Calculated properties

| Formula | Space group | Functional | Remark | Result |
|---|---|---|---|---|
| CoHoB5O10 | P21/c | r²SCAN+U | 4f levels left out | energy above hull (E_hull) 2 meV atom⁻¹; ρ 4.83 g/cm³; total magnetic moment without the 4f contribution 3 μB per formula unit |
| K2SmMoO8P | Ibca | r²SCAN | 4f levels left out | energy above hull (E_hull) 0.0 meV atom⁻¹; ρ 3.76 g/cm³ |